Computed values

With DFT (r2SCAN), we obtain for AuCu<sub>2</sub>Mg (I-4m2) an energy of formation of -0.21 eV/atom.
With DFT (LDA), we obtain for TiCo2Al (Fm-3m) (on the lattice of TiAg2Al) a net moment of 0.25 μB/atom. When unstrained TiCo2Al (L2_1 Heusler, Fm-3m) is measured, the saturation moment per atom is 0.185 μB.
Calculations on Sr<sub>4</sub>CaTe<sub>5</sub> (I4/mmm) with r2SCAN+rVV10 shifted to the HSE06 gap yield a refractive index at long wavelengths of 2.35, an electronic permittivity of 5.52, a refractive index at 589 nm of 2.52, a birefringence at long wavelengths of 0.001, a birefringence at 589 nm of 0.002 and an onset of direct absorption at 1 per μm of 3.19 eV.
Calculations on CsLuO<sub>2</sub> (R-3m) with DFT (PBEsol) yield a long-wavelength refractive index (mean over directions) of 2.075 and a birefringence (extraordinary less ordinary index) of -0.057.
Calculations on KAgZnSeS (P-1) with DFT (r2SCAN) (remark: without LO-TO splitting) yield a top optical phonon of 320 cm-1.
With DFT (r2SCAN), we obtain for the B 1s core level of BaZn(BO3)F (P-6) (reference: ZrB2, in space group 191) a binding energy from the valence band top of 188.94 eV, a binding energy shift of 1.04 eV, an initial state part of the shift of -1.93 eV and a screening part of the shift of 2.97 eV.
Calculations on Cs<sub>2</sub>SiP<sub>2</sub> (Ibam) with GW (G0W0@r2SCAN) yield a calculated band gap of 2.56 eV.
Calculations on Pd<sub>5</sub>Sn<sub>3</sub> (Cmmm) with DFT (r2SCAN) yield a resistivity times mean free path along worst axis of 17.8 ×10⁻¹⁶ Ω m².